Calculated properties

r²SCAN run on monoclinic Ca2Pd3Ga2 (space group C2/m) finished: elastic modulus c46 = 6.5 GPa